Calculated properties

Cu2Al3:Fe (3 Fe_Cu per 8 Cu sites)
functional: DFT (r2SCAN)
volume change on formation from the elements: 1.39 %
formation energy relative to the pure elements: -0.2320 eV/atom
energy above competing phases: -0.0203 eV/atom

CoRhSb2 [P-3m1]
functional: DFT (r2SCAN)
energy above the ground-state hull: 113 meV/atom
cohesive energy: 4.08 eV atom⁻¹
DOS at the Fermi level: 0.47 per eV per atom
band-structure Sommerfeld coefficient γ_band: 4.44 mJ/(mol K²)
theoretical density: 9.40 g/cm³
SOC-corrected formation energy: -0.260 eV atom⁻¹